DFT results

Al7As2Sb5 (R3m, #160) | MACE-MPA-0+D3(BJ) (machine-learned potential) | lowest Γ-point phonon frequency excluding acoustic modes (imaginary reported as negative): 30.10 1/cm
VTaCSe2 (P3m1, #156), -0.75% biaxial strain in the (11-20) plane | r2SCAN+D3(BJ) | lowest Γ-point phonon frequency excluding acoustic modes (imaginary reported as negative): 108.4 1/cm
Sc3GaAlN5 (R3m, #160) | PBEsol | lowest Γ-point phonon frequency excluding acoustic modes (imaginary reported as negative): 60.36 1/cm | relative permittivity ε_r (electronic contribution, averaged over directions): 6.435 | long-wavelength index of refraction (isotropic average): 2.537 | Δn (n_e − n_o): -0.058
wurtzite MgSe (P6_3mc, #186), -4.5% biaxial strain in the (10-10) plane, other dimensions held | PET-OMat-S (machine-learned potential) | lowest Γ-point phonon frequency excluding acoustic modes (imaginary reported as negative): 47.32 1/cm
Lu2NBi (P4/nmm, #129) | r2SCAN | lowest Γ-point phonon frequency excluding acoustic modes (imaginary reported as negative): 48.08 1/cm
Ti4Fe (I4/m, #87), at 3 GPa | EAM (force field) | lowest Γ-point phonon frequency excluding acoustic modes (imaginary reported as negative): 146.0 1/cm
CaNi3Al2 (P6/mmm, #191), at 8 GPa | LDA | lowest Γ-point phonon frequency excluding acoustic modes (imaginary reported as negative): -25.41 1/cm
ordered Sn0.4Si0.6 (Imm2, #44), at 1.5 GPa | PBEsol | lowest Γ-point phonon frequency excluding acoustic modes (imaginary reported as negative): 34.40 1/cm